Calculations on Pt3Rh2Al in Cmmm with r²SCAN yield a volume of the unit cell (Z = 4) of 346.5 Å³. With rVV10, we obtain for germanium(II) selenide (GeSe) in P-1 a volume of the unit cell of 114.1 Å³ and a number of atoms in the cell of 4. Calculations on CoNiGe2 in P21 with MACE-MPA-0 (machine-learned potential) yield a volume of the unit cell of 100.6 Å³ and a number of formula units Z of 2. With GGA-PBE, we obtain for Eu7O5(OH)4 in R-3m a volume of the unit cell (hexagonal axes) of 865.2 Å³, a number of formula units Z of 3 and a volume per atom of 14.42 Å³. With SevenNet-l3i5 (machine-learned potential), we obtain for rubidium pentafluoroantimonate(III) (Rb2SbF5) in Cmcm a volume of the unit cell (32 atoms) of 650.6 Å³ and a volume per atom of 20.33 Å³. With vdW-DF-C09, we obtain for In4GaAs5 in I-4 a volume of the unit cell of 553.4 Å³ and a number of formula units Z of 2. Calculations on half-Heusler niobium iron antimonide with SevenNet-0 (machine-learned potential) yield a volume of the unit cell (Z = 4) of 213.7 Å³ and a volume per atom of 17.80 Å³. With GGA-PBEsol, we obtain for L12 Ni3Mn in Pm-3m a volume of the unit cell of 43.11 Å³ and a number of atoms in the cell of 4. Calculations on L12 Pt3Pb with r²SCAN yield a volume of the unit cell (4 atoms) of 68.80 Å³. Calculations on BaMn3O4 in Pmmm with r²SCAN+U yield a volume of the unit cell of 106.6 Å³ and a number of formula units Z of 1. With HSE, we obtain for MgHg4S3Se2 in F222 a volume of the unit cell (40 atoms) of 1071 Å³. Calculations on NaCsTa2S4 in P-3m1 with GGA-PBEsol yield a volume of the unit cell (8 atoms) of 155.5 Å³.